| Compound | Symmetry | Theory | Cell volume V (18 atoms) [Å³] |
|---|---|---|---|
| HgF2·2H2O | #12 | optB86b-vdW | 183.6 |